* monoclinic TiMnI2Cl2 (space group P2/m): r2SCAN+U+rVV10 volume of the conventional unit cell (Z = 1) 172.1 Å³
* orthorhombic Ti3HfSi4 (space group Pmmm): PET-OMat-S (machine-learned potential) volume of the conventional unit cell (8 atoms) 123.7 Å³, volume per atom 15.47 Å³
* SrCaAg (space group C2/m): r2SCAN+D3(BJ) volume of the conventional unit cell 413.3 Å³, number of atoms in the cell 12
* CaPtAl2 (space group R3m): BEEF-vdW volume of the conventional unit cell (hexagonal axes) 261.6 Å³, number of atoms in the cell 12, volume per atom 21.80 Å³
* PdB (space group I41/amd): MACE-MPA-0 (machine-learned potential) volume of the conventional unit cell 168.2 Å³, number of formula units Z 8
* tetragonal Pd8Mg (space group I4/mmm): DFT-r2SCAN volume of the conventional unit cell (Z = 2) 269.6 Å³
* rhombohedral Sn3CdSe2Te2 (space group R3m): DFT-PBEsol volume of the conventional unit cell (hexagonal axes) 663.0 Å³, number of atoms in the cell 24, volume per atom 27.62 Å³
* orthorhombic Al3Ga3Y2 (space group Pmmm): r2SCAN+SOC volume of the conventional unit cell (8 atoms) 152.3 Å³
* inverse spinel Ga2CoO4 (space group Imma): vdW-DF3-opt2 volume of the conventional unit cell (Z = 4) 289.8 Å³
* trigonal Sn3Ni2Co (space group P-3m1): DFT-HSE06 (remark: doubtful: it relaxed to a cell whose proportions differ from the given one's by over 8%) volume of the conventional unit cell (Z = 1) 93.06 Å³
* orthorhombic Al3Ir4Mn (space group Pmmm): DFT-r2SCAN volume of the conventional unit cell (8 atoms) 108.5 Å³
* hexagonal P4O10: DFT (LDA) volume of the conventional unit cell (hexagonal axes, 84 atoms) 1130 Å³
* KLaTi2O6 (space group Amm2): MACE-MPA-0 (machine-learned potential) volume of the conventional unit cell 245.5 Å³, number of formula units Z 2, volume per atom 12.28 Å³
* rhombohedral Al3AuZr2 (space group R-3m): DFT-r2SCAN volume of the conventional unit cell (hexagonal axes) 317.5 Å³, number of formula units Z 3
* trigonal TiSi3C4 (space group P3m1): DFT-PBE volume of the conventional unit cell 89.22 Å³, number of formula units Z 1
* TmMn4Si2 (space group P42/mnm): DFT-r2SCAN volume of the conventional unit cell 218.1 Å³, number of formula units Z 2
* Cr2Se3 (space group R-3m): r2SCAN+rVV10 volume of the conventional unit cell (hexagonal axes) 303.9 Å³, number of atoms in the cell 15, volume per atom 20.26 Å³
* Sr2SnTe3 (space group C2/c): DFT-PBEsol volume of the conventional unit cell (24 atoms) 839.4 Å³
* orthorhombic Zn6MgLa5 (space group Immm): DFT-r2SCAN volume of the conventional unit cell (24 atoms) 599.3 Å³, volume per atom 24.97 Å³
* tetragonal HfHoN2 (space group P4/mmm): DFT-r2SCAN volume of the conventional unit cell (Z = 1) 50.92 Å³
* Sn14SiC (space group I-42m): DFT-r2SCAN volume of the conventional unit cell (Z = 2) 1003 Å³
* alpha-Sn (space group Fd-3m): DFT-PBEsol volume of the conventional unit cell (8 atoms) 278.3 Å³
* orthorhombic Ag4V (space group Fmmm): DFT-PBEsol volume of the conventional unit cell (Z = 4) 317.6 Å³
* CaPt3O4 (space group Pm-3n): r2SCAN+rVV10 volume of the conventional unit cell 193.4 Å³, number of formula units Z 2